Computed values

According to r2SCAN+rVV10 with HSE06 band edges, a film of TiGe2(001) [Fddd] on FeP2(001) [Pnnm], coincidence cell 3 (remark: this method failed a lab check: a barrier's change between two metals on one substrate) has a Schottky barrier Φn of 0.870 eV and a Schottky barrier Φp of 0.744 eV.
According to r2SCAN+rVV10 with HSE06 band edges, a sulfur vacancy in Ag2CdS3SeSn (space group Cm) (site 4b at 0.37 0.26 0.24) (remark: further charges may be stable) has a zero-phonon line for hole capture in charge state +1 of 0.62 eV, a relaxation energy for hole capture in charge state +1 of 0.20 eV, a mean energy of the phonons coupled to hole capture by a centre of charge +1 of 19 meV, a Huang–Rhys factor (lower bound) for hole capture in the +1 charge state of 10.4, a classical barrier for nonradiative hole capture in charge state +1 of 0.22 eV and an emission peak energy for radiative hole capture in charge state +1 of 0.42 eV.
At the r2SCAN level, GeLiO4Pm (space group Pbcn) (remark: 4f levels left out) shows an energy above the convex hull of 0.0 meV atom⁻¹ and a crystal density of 5.91 g/cm^3.
According to r2SCAN, Sc4MgC2Sb (space group P-6m2) has an imaginary part of the dielectric constant due to interband transitions at 0.5 eV of 48, an imaginary part of the dielectric constant due to interband transitions at 0.75 eV of 66, an imaginary part of the dielectric constant due to interband transitions at 1 eV of 38, an imaginary part of the dielectric constant due to interband transitions at 1.25 eV of 16, an imaginary part of the dielectric constant due to interband transitions at 1.5 eV of 11 and an imaginary part of the dielectric constant due to interband transitions at 2 eV of 11.
According to r2SCAN, N2Sc3Y (space group P6_3/mmc) (at 8 GPa) has an a-axis lattice constant of 3.177 angstrom, a unit-cell parameter c of 21.57 angstrom, a crystal density of 4.434 g/cm^3, an average nearest-neighbor distance of 2.357 angstrom, a shortest Sc–neighbor distance in the first coordination shell of 2.177 angstrom and a d_max from Sc to its first coordination shell of 2.258 angstrom.
According to r2SCAN with HSE06 band edges, a holmium dopant on a silver site in AgGaS4Si (space group I-4) has a zero-phonon line for hole capture in charge state 0 of 1.91 eV, a relaxation energy for hole capture in charge state 0 of 0.98 eV, a mean energy of the phonons coupled to hole capture by a centre of charge 0 of 25 meV, a classical barrier for nonradiative hole capture in charge state 0 of 0.22 eV, an emission peak energy for radiative hole capture in charge state 0 of 0.93 eV and a PL band width W(300 K) for hole capture by the 0 state of 0.55 eV.
According to r2SCAN, In3PdRh2Y3 (space group P-62m) (remark: metallic, and in good metals electrons carry most of the heat) has a B/G ratio of 3.20, a longitudinal acoustic velocity of 4.27 km s⁻¹, a transverse sound velocity of 2.00 km s⁻¹, an average acoustic velocity of 2.25 km s⁻¹, a Debye temp. of 242 K and a minimum lattice contribution to the thermal conductivity of 0.60 W/(m·K).
At the WC+SOC level, Se2TeZn3 (space group I-4m2) (+1% uniaxial strain along [100]) shows a calculated Eg of 0.6 eV.
At the r2SCAN+U+rVV10 level, KMnSn2Cl8 (space group P-1) shows an abs(m_spin) on Mn (SOC) of 3.77 μ_B and a total ms (with SOC) of 4.00 μB per formula unit.
At the r2SCAN+rVV10 level, O2SSb2 (space group P2_1/m) shows a 3p-projected electron count per S site in the occupied bands of 4.5 and a mean energy of the filled sulfur 3p states measured from the valence band edge of -2.03 eV.
According to r2SCAN+rVV10 with HSE06 band edges, the oxygen self-interstitial in Bi6O12W (space group R-3) (in the growth that favours it most) has a formation energy for EF in the middle of the band gap of 1.12 eV.
At the r2SCAN level, BNaO8S2 (space group P2/c) (at 300 K) shows a 90% quantile of the κL-weighted phonon frequency distribution of 637 cm-1.
At the r2SCAN level, CaPd2Zn3 (space group P6/mmm) (remark: metallic, and in good metals electrons carry most of the heat) shows a B/G ratio of 2.39, a longitudinal acoustic velocity of 4.59 km s⁻¹, a transverse sound velocity of 2.38 km s⁻¹, an average acoustic velocity of 2.66 km s⁻¹, a Debye temp. of 306 K and a minimum lattice contribution to the thermal conductivity of 0.78 W/(m·K).
According to r2SCAN, the (0001) surface of Mg14GaAl (space group P-6m2) has a γ_surf of 0.6 J/m².
According to r2SCAN, palladinite (palladous oxide) (at 300 K) has a 50% quantile of the κL-weighted phonon frequency distribution of 100 cm-1 and a 90% quantile of the κL-weighted phonon frequency distribution of 204 cm-1.
At the r2SCAN with hybrid band edges level, a-Be0.6La0.4O1.2 on 4H-SiC (remark: a learned potential made the glass) shows a valence band offset (barrier for holes from 4H-SiC into Be0.6La0.4O1.2) of 1.985 eV.
According to r2SCAN, Y6Cu5 (space group Immm) has a worst-axis resistivity scaling figure of merit ρ0 × λ of 30.4 ×10⁻¹⁶ Ω m².
At the r2SCAN + SOC level, tetragonal AISe (remark: The undoped crystal's own electrons and holes change the coefficient by 10 μV/K or more up to 10¹⁸ per cm³ at 600 K and up to 10¹⁹ at 900 K, and the second set's often at heavier doping and lower temperature too. Those values, of which some even have their sign reversed, hang on the gap, and on giving electrons and holes the same relaxation time. r2SCAN usually makes a gap too narrow. HSE06 gives these bands a gap of 0.90 eV) shows an intrinsic Seebeck coefficient along the a axis at 300 K of -516 μV/K, an intrinsic Seebeck coefficient along the a axis at 600 K of -258 μV/K, an intrinsic Seebeck coefficient along the a axis at 900 K of -176 μV/K, an undoped c-axis Seebeck coefficient at 300 K of -395 μV/K, an undoped c-axis Seebeck coefficient at 600 K of -244 μV/K and an undoped c-axis Seebeck coefficient at 900 K of -172 μV/K.
According to r2SCAN, Al4C5Ti2 (space group R-3m) has a shear modulus μ of 132 GPa, a Young's modulus (Y) of 324 GPa, a ν of 0.23, a crystal density of 3.64 g/cm^3, a B of 199 GPa and a universal elastic anisotropy (AU) of 0.13.
According to r2SCAN+rVV10+SOC, the C4Hf3Zr(110) surface (space group P4/mmm) (4.6 Å film) has a near-Fermi-level density of states (DOS, window half-width ≈ 0.2 eV) of 0.106 states/eV per atom.
At the r2SCAN level, InLa2Rh2 (space group P4/mbm) shows an average Bader volume of La of 21.5 Å³, an average Bader volume of Rh of 23.8 Å³ and an average Bader volume of In of 26.4 Å³.
According to r2SCAN+rVV10 and r2SCAN, MgTe2Zn (space group P3m1) has a maximum thickness-shear electromechanical coupling coefficient k² of 1.9 %, a largest effective transverse piezoelectric coefficient of a clamped film of 0.22 C/m² and a highest figure of merit for piezoelectric energy harvesting of 0.63 GPa.
According to r2SCAN, CoCuHfNi (space group Pmmm) has a N(EF) with SOC of 0.20 per eV per atom and a cohesion energy calculated with SO coupling of 5.00 eV/atom.
At the r2SCAN level, CdLu2Rh3 (space group P-3m1) shows a bare intraband plasma frequency ħω_p of 4.49 eV, a minimum Drude plasma frequency over polarization directions of 4.24 eV, a position of the lowest plasmon resonance of 12.83 eV, a plasmonic quality factor −ε1/ε2 at 633 nm of 0.29, a percentage of solar radiation absorbed by an opaque slab of 42 % and a VLT (10 nm film) of 32 %.
According to r2SCAN with HSE06 band edges, the silicon self-interstitial in Ga2SeSi (space group I-42d) (in the growth that favours it most) has a formation energy for EF in the middle of the band gap of 3.16 eV.
At the r2SCAN level, CGaOSc (space group R-3m) (remark: without LO-TO splitting) shows a highest optical phonon frequency at Γ of 663 cm-1.
According to r2SCAN, CrGaS3 (space group C2/c) has an energy above the convex hull of 43 meV atom⁻¹, an atomisation energy per atom of 3.94 eV/atom and a crystal density of 3.85 g/cm^3.
At the r2SCAN+rVV10 level, RuSe2Si2 (space group P2_1/c) shows a net spin moment of 0.0 μB per atom.
According to r2SCAN+rVV10, C10H8N2Se (space group P-1) has an elastic constant C24 of -1.8 GPa, an elastic constant C25 of -1.7 GPa, an elastic constant C26 of 0.9 GPa, an elastic constant C34 of -2.7 GPa, an elastic constant C35 of 2.9 GPa and an elastic constant C36 of 1.0 GPa.
At the r2SCAN+rVV10 level, AlLa2NiO6 (space group R-3) shows an atomic volume of 11 A^3/atom.
According to r2SCAN with HSE06 band edges, the AlGaN2(000-1)–YAs interface (remark: this method failed its lab check) has a Schottky barrier Φn of 1.76 eV and a Schottky barrier Φp of 2.42 eV.
According to HSE06 + SOC, n-type carriers in Nb2O7Sn2 (space group C2/m) has a highest power factor normalised by the relaxation time at 300 K of 15 ×10¹⁰ W/(m K² s), a highest power factor normalised by the relaxation time at 600 K of 37 ×10¹⁰ W/(m K² s) and a highest power factor normalised by the relaxation time at 900 K of 47 ×10¹⁰ W/(m K² s).